DFT results

Compound; Symmetry; System; Functional; Remark; Result
MoSi2(001) [I4/mmm] grown on BaTiO3(100) [Amm2]; -; -; r²SCAN+rVV10; -; "shortest distance across the interface 1.69 Å; interfacial dipole 0.47 eV"
TaNb2P3; Imm2; -; DFT (PBEsol); -; volume per atom 16 Å³ per atom
orthorhombic BaY2O4; Pnma; O interstitial; HSE06 hybrid DFT; further charges may be stable; "charge-state transition level (2-/0) referenced to the VBM 2.73 eV; charge-state transition level (2-/0) under the CBM 2.12 eV"
monoclinic ZrO2; P21/c; Ca on Zr's site next to Sc on Zr's site; r2SCAN meta-GGA; -; metastable charge-state transition level (3-/2-) referenced to the VBM 0.65 eV